formula & space group & theory & remark & formation energy from the elements [eV atom⁻¹] & lab value \\
\hline
Ba2ZnIn7 & P-4m2 & r²SCAN+rVV10 & - & -0.48 & - \\
CsBeAs & P-6m2 & GGA-PBEsol & - & -0.34 & - \\
Y3GeTe2 & Immm & r²SCAN+rVV10 & - & -1.51 & - \\
YSbF8 & P2_1/m & r²SCAN & - & -3.24 & - \\
MgCd2HgSe4 & I-42m & PET-OMAD-S (machine-learned potential) & - & -0.63 & - \\
CuCNSe & P63mc & r²SCAN & - & 0.23 & - \\
AgAlGe & F-43m & LDA & - & 0.10 & - \\
Al5NAs4 & Imm2 & vdW-DF-C09 & - & -0.57 & - \\
Fr2WOCl5 & I4mm & r²SCAN+U+rVV10 & - & -1.83 & - \\
ZrAlC & P4/nmm & HSE06 & doubtful: it includes the strain energy of another functional's geometry & -0.63 & - \\
Cs2TiF6 & P-3m1 & r²SCAN & - & -3.55 & - \\
V2Pd & Cmmm & r²SCAN & - & -0.06 & - \\
BaCaAuBi & F-43m & GGA-PBEsol & - & -0.81 & - \\
Ga5B3N7Sb & P3m1 & r²SCAN+rVV10 & - & -0.44 & - \\
FeAlTiO5 & Cmc2_1 & r²SCAN+U & - & -2.79 & - \\
YCuAg & C2/m & MACE-MPA-0 (machine-learned potential) & - & -0.29 & - \\
CsLaTi2O6 & C2/m & LDA & - & -3.22 & - \\
ThCr2Si2-type GdIr2Si2 & - & r²SCAN & - & -1.15 & - \\
Mg3B7O13S & I-4c2 & r²SCAN & - & -2.59 & - \\
cubic VFeSb & - & r²SCAN & - & -0.12 & - \\
MnFe6Co5 & Cmmm & r²SCAN & - & -0.14 & - \\
BeAl2O4 & Fd-3m & r²SCAN & - & -3.19 & BeAl2O4 (orthorhombic, Pnma): formation enthalpy -2299 kJ/mol, or -3.404 eV/atom \\
Mg3Pd2CuGa3 & P-62m & AM05 & - & -0.45 & - \\
Ca2Ge & Pnma & r²SCAN+D3 & - & -0.75 & - \\